Simulation summary

tetragonal Al₁₂Ca in I4/mmm by DFT (r2SCAN) -> CIE L* 94, CIELAB a* 0.00, b* 0.00, CIELAB chroma C* 0.00
orthorhombic AlNi₃Y₃ in Cmcm by DFT (r2SCAN) -> CIE L* 79, CIELAB a* -1, b* 2, CIELAB chroma C* 2